{"compound": "BaAuSn2", "space_group": "Cmcm", "method": "DFT-r2SCAN", "formation energy from the elements [eV atom⁻¹]": -0.68}
{"compound": "amorphous TiO₂-Nb₂O₅ (molar ratio 88.9:11.1)", "method": "r2SCAN+rVV10", "remark": "a learned potential made the glass", "ε∞": 5.42, "εs": 31.5}